DFT results

Task: estimate the r2SCAN result for Ge4SnSTe4 (space group R-3m).
Answer: volume 26.1 Å³/atom